Compound  Symmetry  Method  ΔEf [eV/atom]
Au3Ag2Zn intermetallic  #65  PET-MAD-S 1.6 (machine-learned potential)  -0.12